At the r2SCAN shifted to the HSE06 gap+SOC level, La2PbBr2 in No. 166 shows an ordinary index no at 589 nm (E ⊥ c) of 2.24 and a real part of the refractive index for E ∥ c at 589 nm of 3.14.
At the r2SCAN shifted to the HSE06 gap+SOC level, TlPbYCl6 in P-31c shows an ordinary index no at 589 nm (E ⊥ c) of 1.96 and a real part of the refractive index for E ∥ c at 589 nm of 1.90.
According to r2SCAN+U shifted to the HSE06 gap, fresnoite-type V3Rb2O8 has an ordinary index no at 589 nm (E ⊥ c) of 1.94 and a real part of the refractive index for E ∥ c at 589 nm of 1.93.
According to r2SCAN+rVV10 shifted to the HSE06 gap, FrHgCl2 in I4mm has an ordinary index no at 589 nm (E ⊥ c) of 2.36 and a real part of the refractive index for E ∥ c at 589 nm of 2.20.
At the r2SCAN shifted to the HSE06 gap level, TaYGd2O7 in No. 63 shows a refractive index at 589 nm for light polarized along a of 2.09, a n (E ∥ b, λ = 589 nm) of 2.08 and a real part of the refractive index for E ∥ c at 589 nm of 2.03.
At the r2SCAN+rVV10 shifted to the HSE06 gap level, C15H19NO4S in P21 shows a n(589 nm) at 25° from the a axis of 1.64, a n (E ∥ b, λ = 589 nm) of 1.73 and a refractive index at 589 nm at 36° to the c axis of 1.77.
According to r2SCAN shifted to the HSE06 gap, Sr2LiNH2 in No. 62 has a refractive index at 589 nm for light polarized along a of 2.40, a n (E ∥ b, λ = 589 nm) of 2.26 and a real part of the refractive index for E ∥ c at 589 nm of 2.36.
According to r2SCAN+rVV10 shifted to the HSE06 gap, Rb2OSeCl4 in No. 63 has a refractive index at 589 nm for light polarized along a of 2.07, a n (E ∥ b, λ = 589 nm) of 1.72 and a real part of the refractive index for E ∥ c at 589 nm of 2.04.
At the r2SCAN+rVV10 shifted to the HSE06 gap level, K2SCl4 in No. 139 shows an ordinary index no at 589 nm (E ⊥ c) of 2.12 and a real part of the refractive index for E ∥ c at 589 nm of 1.58.
According to r2SCAN shifted to the HSE06 gap, rubidium metaphosphate (RbPO3) in No. 63 has a refractive index at 589 nm for light polarized along a of 1.50, a n (E ∥ b, λ = 589 nm) of 1.49 and a real part of the refractive index for E ∥ c at 589 nm of 1.48.
According to r2SCAN+rVV10 shifted to the HSE06 gap, Be2SrTl2F8 in No. 5 has a refractive index n for 589 nm light polarised normal to (001) of 1.68, a refractive index at 589 nm for light polarized along a of 1.71 and a n (E ∥ b, λ = 589 nm) of 1.72.
At the r2SCAN+rVV10 shifted to the HSE06 gap level, Tl6IBr5 in C2/m shows a n(589 nm) at 31° from the a axis of 2.39, a refractive index at 589 nm at 11° to the c axis of 2.39 and a n (E ∥ b, λ = 589 nm) of 2.40.